DFT results

LiNbOsSn (F-43m, cubic) / PBEsol+DMFT / largest lasting moment of a d shell in the paramagnet 0.078 μB / largest instantaneous moment of a d shell 1.693 μB
FeNi5Pt (Imm2) / PBEsol+DMFT / largest lasting moment of a d shell in the paramagnet 2.456 μB / largest instantaneous moment of a d shell 2.729 μB
2H-niobium(IV) telluride (P6_3/mmc, hexagonal) / PBEsol+DMFT / largest lasting moment of a d shell in the paramagnet 0.330 μB / largest instantaneous moment of a d shell 1.763 μB / mass enhancement of the quasiparticles 1.220
Pt5Pd2Zn (I4/mmm, tetragonal), -2.4% biaxial strain in the (100) plane / PBEsol+DMFT / largest lasting moment of a d shell in the paramagnet 0.044 μB / largest instantaneous moment of a d shell 0.733 μB / mass enhancement of the quasiparticles 1.025
Ni2AgSb (Fm-3m), on the lattice of Ni2CuSb / PBEsol+DMFT / largest lasting moment of a d shell in the paramagnet 0.043 μB / largest instantaneous moment of a d shell 0.900 μB / mass enhancement of the quasiparticles 1.216
MnNi2Pd2Cu3 (P4mm, tetragonal) / PBEsol+DMFT / largest lasting moment of a d shell in the paramagnet 3.675 μB / largest instantaneous moment of a d shell 3.806 μB
Rb2PdAgF6 (I4/mmm), neutral Rb vacancy, 30-atom cell / PBEsol+DMFT / largest lasting moment of a d shell in the paramagnet 1.332 μB / largest instantaneous moment of a d shell 1.609 μB
LaRhTe (F-43m, cubic) / PBEsol+DMFT / largest lasting moment of a d shell in the paramagnet 0.027 μB / largest instantaneous moment of a d shell 1.115 μB